When KScO2 (R-3m) is calculated with r2SCAN+rVV10, the density is 3.57 g/cm³ and the cohesive energy is 5.80 eV/atom. Measurements on it find a density of 3.46 g/cm³ (α-NaFeO2 type, powder). When Zr2CN (R-3m, No. 166) is calculated with r2SCAN+rVV10, the density is 6.91 g/cm³, the energy above competing phases is -3 meV/atom, the cohesive energy is 7.68 eV/atom and the states at Fermi level is 0.24 per eV per atom. We ran r²SCAN on TaK2O3F (I4mm, No. 107) and found that its density is 5.07 g/cm³, its energy above competing phases is 4 meV/atom and its cohesive energy is 5.65 eV/atom. When KTl4AgS3 (Cm) is calculated with r2SCAN+rVV10, the density is 6.82 g/cm³ and the cohesive energy is 2.99 eV/atom. When CoSbO4 (P21212) is calculated with r2SCAN+U, the density is 6.33 g/cm³. When Ta2LiNaS4 (P-3m1, No. 164) is calculated with r²SCAN, the density is 6.48 g/cm³, the energy above competing phases is 1 meV/atom and the cohesive energy is 5.21 eV/atom. When VReCl6 (P31m) is calculated with r2SCAN+U, the density is 3.57 g/cm³ and the energy above competing phases is 22 meV/atom. When MgSrC (Pnma, No. 62) is calculated with r2SCAN+rVV10, the density is 3.49 g/cm³ and the cohesive energy is 3.51 eV/atom.